DFT results

PBEsol predicts that γ-titanium aluminide (No. 123) has a volume of the unit cell of 31.55 Å³ and a number of formula units Z of 1. PET-OMat-S (machine-learned potential) gives rutile magnesium fluoride a unit cell volume (Z = 2) of 68.15 Å³ and a volume per atom of 11.36 Å³. r2SCAN+D3(BJ) predicts that In2Te2BrI (No. 8) has a unit cell volume of 454.1 Å³ and a number of atoms in the cell of 12. PET-OMat-S (machine-learned potential) predicts that TaNb2W2Si10 (Fmmm) has a unit cell volume (60 atoms) of 861.1 Å³. r2SCAN+rVV10 gives zinc telluride a volume of the unit cell of 225.0 Å³ and a number of atoms in the cell of 8. PET-MAD-S 1.6+D3(BJ) (machine-learned potential) gives GaBNAs (No. 187) a cell volume of 69.86 Å³ and a number of atoms in the cell of 4. MACE-MPA-0 (machine-learned potential) predicts that Co3Ni3GeSi2 (Pm) has a cell volume V (Z = 1) of 103.3 Å³. revPBE+D3(BJ) predicts that antimony trisulfide (No. 12) has a unit-cell volume (20 atoms) of 448.2 Å³. PBE gives α-cristobalite SiO2 (P41212) a cell volume V (12 atoms) of 184.3 Å³. PBE predicts that InAl2Sb3 (No. 44) has a conventional cell volume of 382.5 Å³, a number of formula units Z of 2 and a volume per atom of 31.87 Å³. r2SCAN+D3(BJ) predicts that vanadium disulfide (No. 64) (remark: doubtful) has a unit cell volume (Z = 8) of 418.2 Å³. r2SCAN gives Dy2Rh2In (No. 71) a conventional cell volume of 210.0 Å³ and a number of atoms in the cell of 10.